Calculated properties

CdClI3Rb2 (space group Immm, #71) | r2SCAN+D3(BJ) | cell volume: 562.8 Å³ | number of atoms in the cell: 14
Zr4MoTc7 (space group P-3m1) | DFT (PBEsol) | cell volume V (12 atoms): 201.7 Å³
ErFe6Ge6 (space group P6/mmm, #191) | DFT (r2SCAN) | volume of the conventional unit cell (Z = 1): 184.2 Å³
Ag2Se (space group Fm-3m) | SevenNet-l3i5 (machine-learned potential) | cell volume (Z = 4): 270.6 Å³
metacinnabar (mercury sulfide) | DFT (LDA) | unit cell volume: 198.8 Å³ | number of atoms in the cell: 8 | volume per atom: 24.85 Å³
Zr2TiNi9 (space group P63/mmc) | DFT (r2SCAN) | volume of the unit cell: 296.4 Å³ | number of atoms in the cell: 24
BaCaO6Sn2 (space group Fm-3m, #225) | vdW-DF2 | unit cell volume: 605.3 Å³ | number of formula units Z: 4
Pd2PtV (space group P4/mmm, #123) | DFT (r2SCAN) | volume of the unit cell (4 atoms): 58.43 Å³ | volume per atom: 14.61 Å³
cubic potassium tantalate | B3LYP | unit cell volume (5 atoms): 64.80 Å³
K2PdF3Cl (space group Amm2) | hybrid DFT (HSE06) | unit cell volume: 290.4 Å³ | number of atoms in the cell: 14
HfSn2TiS8 (space group C2/m) | DFT (PBEsol) | volume of the conventional unit cell: 527.7 Å³ | number of formula units Z: 2
AgCdNaS2 (space group P3m1, #156) | TPSS | cell volume V (5 atoms): 110.6 Å³